{"formula": "K2BaMgP2O8", "sg": "P-3m1", "xc": "r²SCAN", "unit cell volume (14 atoms) [Å³]": 184.0, "volume per atom [Å³]": 13.15}
{"formula": "FeNi2Rh3", "sg": "Cmmm", "xc": "r²SCAN", "volume of the unit cell (Z = 2) [Å³]": 151.9}
{"formula": "MgHfCl6", "sg": "P-31c", "xc": "r²SCAN+U+rVV10", "conventional cell volume [Å³]": 402.2, "number of formula units Z": 2}
{"formula": "Y2GaAl2", "sg": "C2/m", "xc": "r²SCAN", "unit cell volume [Å³]": 445.6, "number of formula units Z": 4}
{"formula": "CdCl2-type CdBr2", "sg": "R-3m", "xc": "PET-OMat-S+D3(BJ) (machine-learned potential)", "unit cell volume (hexagonal axes) [Å³]": 263.1, "number of formula units Z": 3, "volume per atom [Å³]": 29.23}
{"formula": "Nd4Mn2CoGa16", "sg": "P4/mmm", "xc": "PBE", "volume of the unit cell [Å³]": 436.3, "number of formula units Z": 1}
{"formula": "Al2NiAg", "sg": "P2/m", "xc": "EAM (force field)", "remark": "doubtful: it relaxed to a cell whose proportions differ from the given one's by over 8%", "volume of the conventional unit cell [Å³]": 61.86, "number of formula units Z": 1, "volume per atom [Å³]": 15.47}
{"formula": "NdTe2", "sg": "P4/nmm", "xc": "rev-vdW-DF2", "conventional cell volume (6 atoms) [Å³]": 182.9, "volume per atom [Å³]": 30.49}
{"formula": "YHgTl", "sg": "P-3m1", "xc": "r²SCAN", "conventional cell volume [Å³]": 154.6, "number of formula units Z": 2}
{"formula": "La2YCd", "sg": "P4/mmm", "xc": "PET-OMAD-S (machine-learned potential)", "unit cell volume (Z = 1) [Å³]": 116.8, "volume per atom [Å³]": 29.20}
{"formula": "Ra8Ga8O19", "sg": "C2/m", "xc": "HSE06", "unit cell volume (70 atoms) [Å³]": 1166}
{"formula": "GaAl", "sg": "Pm", "xc": "PET-OMat-S (machine-learned potential)", "volume of the unit cell [Å³]": 140.7, "number of formula units Z": 4}
{"formula": "Sr2PmPaS6", "sg": "P21/c", "xc": "r²SCAN+rVV10", "volume of the conventional unit cell [Å³]": 530.4, "number of atoms in the cell": 20}
{"formula": "Sc3YSe3S3", "sg": "R3", "xc": "HSE06", "unit cell volume (hexagonal axes, 30 atoms) [Å³]": 708.8}
{"formula": "Ruddlesden-Popper Ca2MnO4", "sg": "I41/acd", "xc": "r²SCAN+U", "unit cell volume (56 atoms) [Å³]": 645.1, "volume per atom [Å³]": 11.52}
{"formula": "TaNbTe8", "sg": "P422", "xc": "LDA", "volume of the conventional unit cell [Å³]": 281.1, "number of formula units Z": 1, "volume per atom [Å³]": 28.11}